Simulation summary

La2Zn5Al3 (P-4m2), at 3 GPa by HISS+SOC => volume 19.4 A^3/atom
lithium calcium chromium nitride Li3CaCrN3 (R-3) by DFT-r2SCAN => principal component of the electric field gradient at the lithium site -0.122 ×10²¹ V/m², asymmetry parameter of the electric field gradient at Li 0.49, abs(C_Q) for Li 0.118 MHz, Li NQR frequency ν_NQR (highest line) 0.061 MHz, principal component of the electric field gradient at the calcium site -1.58 ×10²¹ V/m², asymmetry parameter of the electric field gradient at Ca 0.00
Sm2Ta2O7Cl2 (C2/m) by DFT-r2SCAN => high-frequency dielectric constant 4.51, lattice contribution to the permittivity ε_latt 18.0, refr. index 2.12, n_max − n_min 0.074, sub-bandgap reflectance 0.130, α_el 24.2 Å³ per formula unit
rubidium copper platinum chloride RbCuPtCl6 (P312) by r²SCAN+rVV10 => convex hull distance ΔE_hull 116 meV per atom, atomisation energy per atom 3.14 eV per atom, crystal density 3.71 g cm⁻³, spin-orbit-corrected formation energy per atom -1.038 eV per atom